DFT results

compound	space group	method	computed absorption onset energy minus bandgap [eV]	direct optical absorption onset E$_{onset}$ at 10 μm⁻¹ [eV]	α$_{direct}$ at λ = 589 nm [per μm]	theoretical maximum power conversion efficiency of a 0.5 μm thick solar cell from direct absorption [%]
Tl4HgCl4	I4/m	r²SCAN+rVV10 shifted to the HSE06 gap	0.11	3.25	0.00	7.5